Simulation summary

Formula & Space group & Theory & Result \\
\hline
Cr$_{2}$HfO$_{9}$Sr$_{3}$ & C2 & r2SCAN+U shifted to the HSE06 gap & calculated absorption edge offset above E$_{g}$ 0.23 eV; absorption threshold for vertical transitions at α = 10 μm⁻¹ 2.70 eV; α$_{direct}$ at λ = 589 nm 0.00 per μm; ideal solar cell efficiency for a 0.5 μm thick absorber with direct absorption only 9.8 % \\
Mn$_{3}$Ru & Immm & r2SCAN & bulk modulus 129 GPa \\